CuInSn [P3m1] was studied in PET-OMat-S (machine-learned potential), where its cell volume V equals 65.57 Å³ and its number of atoms in the cell equals 3. LaScAl2O6 [R32] was studied in SevenNet-0+D3(BJ) (machine-learned potential), where its cell volume V (hexagonal axes) equals 308.2 Å³ and its number of atoms in the cell equals 30. Within SevenNet-l3i5 (machine-learned potential), ordered Sn0.7Si0.3 [R3m] is found to have a cell volume V (hexagonal axes) of 935.8 Å³ and a number of atoms in the cell of 30. Within DFT-PBEsol, NiCo2W3Ti6 [Cmmm] is found to have a cell volume V of 341.3 Å³, a number of atoms in the cell of 24 and a volume per atom of 14.22 Å³. Within DFT-PBEsol, Ni3Pd2CoFe6 [P4mm] is found to have a cell volume V of 139.7 Å³ and a number of atoms in the cell of 12. InAgLaMg [F-43m] was studied in WC, where its cell volume V (Z = 4) equals 387.1 Å³. Within r2SCAN+U, TiCuGd2O6 [P2_1/c] is found to have a cell volume V of 232.0 Å³ and a number of formula units Z of 2. Within PET-MAD-S 1.6+D3(BJ) (machine-learned potential), PbNaSb [P6_3mc] is found to have a cell volume V of 186.7 Å³ and a number of atoms in the cell of 6.